DFT results

Al2NP [Pmc21] by GGA-PBEsol => volume of the unit cell 117.8 Å³, number of atoms in the cell 8, volume per atom 14.72 Å³
BiCsF6 [R-3, rhombohedral] by r2SCAN meta-GGA => volume of the unit cell (hexagonal axes) 448.8 Å³, number of formula units Z 3
La2PdZn3Ge4 [P-4m2] by r2SCAN meta-GGA => volume of the unit cell (Z = 1) 196.0 Å³
Al4GeC2 [Pnma, orthorhombic] by r2SCAN meta-GGA => volume of the unit cell (28 atoms) 423.6 Å³
NaZnAl [Imma] by r2SCAN meta-GGA => volume of the unit cell 229.6 Å³, number of atoms in the cell 12
As2Se5 [C2/m, monoclinic] by rev-vdW-DF2 => volume of the unit cell (Z = 2) 352.6 Å³
VSb2 [I4/mcm, tetragonal] by r2SCAN meta-GGA => volume of the unit cell (12 atoms) 240.5 Å³
V4Mn3NdO12 [Im-3, cubic] by r2SCAN+U => volume of the unit cell (Z = 2) 416.0 Å³
ZnMgO2 [P3m1, trigonal] by MACE-MPA-0+D3(BJ) (machine-learned potential) => volume of the unit cell 47.92 Å³, number of formula units Z 1
Ta2Sb [P4/nmm, tetragonal] by r2SCAN meta-GGA => volume of the unit cell (6 atoms) 129.5 Å³, volume per atom 21.58 Å³
beta-MoGe2 [I4/mmm, tetragonal] by HSE06 hybrid DFT => volume of the unit cell (6 atoms) 89.02 Å³, volume per atom 14.84 Å³
Ni3S4 [R-3m, rhombohedral] by r2SCAN+rVV10 => volume of the unit cell (hexagonal axes) 314.2 Å³, number of formula units Z 3